Simulation summary

PBE0 run on NbMn2 (P63/mmc) finished: cell volume V = 196.8 Å³, number of atoms in the cell = 12
PBE run on Ba₂BiNbO₆ (R3) finished: cell volume V (hexagonal axes, Z = 3) = 485.4 Å³
r2SCAN+U run on CuMgPt2O6 (Cmmm) finished: unit cell volume (20 atoms) = 216.8 Å³
r2SCAN run on Mg₃Pd (Cmcm) finished: unit cell volume = 308.0 Å³, number of formula units Z = 4
SOGGA run on CrSi (P2₁/c) finished: cell volume V = 92.43 Å³, number of atoms in the cell = 8, volume per atom = 11.55 Å³
r2SCAN run on LuNiAl₂ (Cmcm) finished: conventional cell volume = 267.7 Å³, number of atoms in the cell = 16
r2SCAN+rVV10 run on Pt2InGe (Pmmn) finished: unit cell volume (8 atoms) = 146.4 Å³
HSE06 run on Ba₃Lu₄O₉ (R32) finished: volume of the unit cell (hexagonal axes) = 780.3 Å³, number of atoms in the cell = 48, volume per atom = 16.26 Å³
PBEsol run on ZrMoSi₄C₆ (Pmm2) finished: conventional cell volume = 139.1 Å³, number of atoms in the cell = 12, volume per atom = 11.59 Å³
PET-MAD (a learned potential that was trained on r2SCAN), at its own relaxed structure and not DFT's run on Th₃N₄ (R3̄m) finished: unit cell volume (hexagonal axes) = 349.4 Å³, number of formula units Z = 3
MACE-MPA-0 (machine-learned potential) run on Y₂Sc₂InN₅ (C2) finished: cell volume (40 atoms) = 524.1 Å³
r2SCAN+D3(BJ) run on Sr₂CaMoO₆ (I4/m) finished: volume of the conventional unit cell = 272.2 Å³, number of formula units Z = 2, volume per atom = 13.61 Å³
HSE12s run on MgCeNi₂P₂ (P3̄m1) finished: unit-cell volume (Z = 1) = 90.18 Å³, volume per atom = 15.03 Å³
r2SCAN run on α-BaB₂O₄ finished: cell volume (hexagonal axes) = 1793 Å³, number of atoms in the cell = 126, volume per atom = 14.23 Å³
PET-OMat-S (machine-learned potential) run on Zr2TiVN4 (P3m1) finished: cell volume V (8 atoms) = 85.03 Å³, volume per atom = 10.63 Å³
HSEsol run on Zr₈Ir₅Ag₃Sn₆Sb₂ (I4̄3m) finished: unit cell volume = 2022 Å³, number of atoms in the cell = 96